DFT results

non-crystalline Ge0.39Sb0.28Se0.2Te0.13
functional: r2SCAN with HSE06's shift
remark: a learned potential made the glass; this method failed a lab check: Tauc gap, between like materials
calculated Tauc band gap: 0.480 eV

non-crystalline Ta0.73Ge0.2Ga0.07O2.33
functional: r2SCAN with HSE06's shift
remark: a learned potential made the glass
calculated Tauc band gap: 4.891 eV
refractive index at 633 nm: 1.958